Simulation summary

We ran r2SCAN on Li8TeO3 [Pm-3m] (remark: doubtful: the cell and its end members may not have kept one structure) and found that its excess enthalpy over a mechanical mixture of Fm-3m Li2O and Fm-3m Li2Te is 326.6 meV atom⁻¹.